First-principles data

With DFT (r2SCAN), we obtain for Cu<sub>3</sub>VSTe<sub>3</sub> [R3m] a bulk modulus K of 38 GPa.
Calculations on holes in ThAs<sub>2</sub> (thorium arsenide) [Pnma] with HSE06 + spin-orbit coupling yield a maximum S²σ/τ at 300 K of 7.6 ×10¹⁰ W/(m K² s), a maximum S²σ/τ at 600 K of 18 ×10¹⁰ W/(m K² s) and a maximum S²σ/τ at 900 K of 26 ×10¹⁰ W/(m K² s).
With DFT (r2SCAN), we obtain for CaAg<sub>2</sub>GeF<sub>8</sub> [P2/m] an energy spacing of the two uppermost valence bands of 0.11 eV.
Calculations on the Ni<sub>3</sub>Ir/a-Al<sub>2</sub>O<sub>3</sub> interface with r²SCAN with HSE06 band edges (remark: a learned potential made the glass; doubtful) yield a hole injection barrier of 3.93 eV.
With HSE06+D3, we obtain for SiSe2 [Ibam] (at 8 GPa) a lowest Γ-point phonon frequency excluding acoustic modes (imaginary reported as negative) of 96.99 cm^-1.
With r²SCAN+U, we obtain for CoAs<sub>2</sub>O<sub>6</sub> [P-31m] an elastic stiffness C11 of 389 GPa, an elastic stiffness C12 of 168 GPa, an elastic stiffness C13 of 75.1 GPa, an elastic stiffness C33 of 213 GPa, an elastic stiffness C44 of 60.3 GPa and an elastic stiffness C15 of -2.8 GPa.
Calculations on CaCu<sub>2</sub>Al<sub>10</sub> intermetallic [Fmmm] with DFT (r2SCAN) yield a mean net atomic charge of Ca from Bader analysis of 1.32 e, a mean net atomic charge of Cu from Bader analysis of -1.36 e and a mean net atomic charge of Al from Bader analysis of 0.14 e.
Calculations on BiCuNiS3 [P212121] (at 600 K) with DFT (r2SCAN) yield a median mean free path (MFP) of heat-conducting phonons of 32 nm, a median heat-carrier speed of 1.7 km/s and a median lifetime of heat-carrying phonons of 20 ps.